Calculated properties

La₂NiAl₄Ge₂ (#139), (103) surface plane, La termination above Al by r²SCAN -> E_vac − E_F 2.8 eV
Heusler YPd₂Sn, (100) surface plane, 2 Pd termination above YSn by r²SCAN -> E_vac − E_F 4.5 eV
V₃B₂ (#127), (201) surface plane by r²SCAN -> E_vac − E_F 4.5 eV
Sc₄Pd₃Cu (#123), (001) surface plane, Sc termination above Pd, Sc, Pd, Sc and Pd by r²SCAN -> E_vac − E_F 3.7 eV